[HSE12s] Al2 Ni1 Rh1 (Fm-3m, #225): volume of the unit cell (Z = 4) = 199.2 Å³, volume per atom = 12.45 Å³
[DFT (r2SCAN)] B1 Co4 Mn4 P3 (Pm, #6): cell volume V (12 atoms) = 130.7 Å³, volume per atom = 10.89 Å³